Calculated properties

HSE12s predicts that ordered Na0.4K0.6Br (C2/m) (on the lattice of Na2Tl3Br5) has a calculated band gap of 5.40 eV.